Task: estimate the r2SCAN+U+rVV10 result for MgMn(OH)2Cl2 (#156).
Answer: unit cell volume (Z = 1) 104.0 Å³

Q: What does r2SCAN give for Ag2PbSnO4 (#187)?
A: The unit cell volume is 134.0 Å³ and the number of atoms in the cell is 8.

Q: What does r2SCAN give for Cs2Mg2W3O12 (P213)?
A: The unit cell volume is 1300 Å³ and the number of formula units Z is 4.

Q: What does r2SCAN give for Tc5Si3 (#55)?
A: The unit cell volume is 212.8 Å³ and the number of atoms in the cell is 16.

Task: estimate the r2SCAN result for Y5Ru (#123).
Answer: unit cell volume (Z = 1) 174.1 Å³ and volume per atom 29.01 Å³

Task: estimate the HSE06 result for Y4Cu4W7TeO32 (P1).
Answer: unit cell volume 598.6 Å³, number of atoms in the cell 48 and volume per atom 12.47 Å³

Q: What does PET-MAD-S 1.6 (machine-learned potential) give for Po (#154)?
A: The unit cell volume (3 atoms) is 113.6 Å³.

Task: estimate the r2SCAN result for RuRh4Ga2As (#55).
Answer: unit cell volume 221.3 Å³ and number of atoms in the cell 16

Q: What does HSE06 give for SrNbO2N (#46)?
A: The unit cell volume (Z = 4) is 260.8 Å³.

Q: What does r2SCAN+rVV10 give for TaPtS4 (#10)?
A: The unit cell volume (Z = 1) is 120.1 Å³.

Q: What does MACE-MPA-0 (machine-learned potential) give for Co4Ag (#166)?
A: The unit cell volume (hexagonal axes, 15 atoms) is 187.2 Å³.

Task: estimate the PBEsol result for Rh2AgSn (#225).
Answer: unit cell volume (16 atoms) 249.4 Å³